First-principles data

| Crystal | Symmetry | System | Functional | Remark | Result |
|---|---|---|---|---|---|
| W$_{3}$MoSe$_{2}$S$_{6}$ | P3m1, #156 | at 300 K | r2SCAN+rVV10 | - | lattice thermal conductivity κ$_{L}$ of an individual 100 nm crystallite along the a axis 38 W m-1 K-1; κ$_{L}$ along b in a single 100 nm grain 38 W m-1 K-1; intragranular κ$_{lat}$ along the c axis (grain size 100 nm) 0.28 W m-1 K-1 |
| Ag4Ni3Sb2O10 | C2/m | at 300 K | r2SCAN+U | - | upper cut-off frequency enclosing 50% of the integrated spectral thermal conductivity κ(ω) 48 cm-1; upper cut-off frequency enclosing 90% of the integrated spectral thermal conductivity κ(ω) 186 cm-1 |
| MgPtZn4 | P6/mmm | - | DFT-r2SCAN | - | DOS at E$_{F}$ 0.23 per eV per atom |
| TaSb3S8 | R-3m | - | r2SCAN+rVV10 | - | Ta 5d orbital occupancy per atom 3.6; Sb 5s orbital occupancy per atom 1.7; antimony 5s band centre (filled states only, Fermi level at zero) -9.15 eV; Sb 5p orbital occupancy per atom 2.3; S 3p orbital occupancy per atom 4.5; sulfur 3p band centre (filled states only, Fermi level at zero) -3.25 eV |
| LiPd2Ga | I4/mmm | - | DFT-r2SCAN | - | shear modulus of elasticity 55 GPa; Young modulus 145 GPa |
| YRuB2 | Pnma | - | r2SCAN with the coupling to phonons | - | electronic heat capacity coefficient γ$_{el}$ (r2SCAN functional) 14.24 mJ/(mol K²) |
| Sb$_{2}$SeTe$_{2}$ | P2/m, #10 | 2D form, 1 layer | r2SCAN+D3(BJ) | - | cleaving energy 0.32 J m-2 |
| a-Ca$_{0.4}$Si$_{0.38}$Al$_{0.22}$O$_{x}$ | - | - | r2SCAN+rVV10 | a learned potential made the glass | minimum thermal conductivity at 300 K (Cahill-Pohl model) 1.1 W m-1 K-1; Cahill–Pohl κ$_{min}$(T → ∞) 1.2 W m-1 K-1; longitudinal elastic wave speed 6.02 km s⁻¹; shear sound velocity 3.30 km s⁻¹ |
| Ba$_{3}$PtPd$_{4}$Au$_{4}$ | C2/m, #12 | 1 + 1 superlattice | MS1 | doubtful: it includes the strain energy of another functional's geometry | ΔH$_{f}$ -0.60 eV/atom |
| Sr$_{2}$Pt$_{3}$Al$_{8}$ | P4$_{2}$/nmc, #137 | - | DFT-r2SCAN | - | Pt 5d orbital occupancy per atom 9.0; platinum 5d band centre (filled states only, Fermi level at zero) -4.34 eV; Al 3p orbital occupancy per atom 2.4; aluminum 3p band centre (filled states only, Fermi level at zero) -3.59 eV |
| BaRuGe | P4/nmm, #129 | - | r2SCAN+rVV10 | - | Ba 5p orbital occupancy per atom 5.9; barium 5p band centre (filled states only, Fermi level at zero) -13.98 eV; Ru 4d orbital occupancy per atom 7.7; ruthenium 4d band centre (filled states only, Fermi level at zero) -2.12 eV; Ge 4s orbital occupancy per atom 1.5; germanium 4s band centre (filled states only, Fermi level at zero) -8.81 eV |
| Ba$_{8}$PdAgAu$_{2}$ | P2/m, #10 | - | DFT-r2SCAN | - | stiffness coefficient c$_{46}$ 0.0 GPa |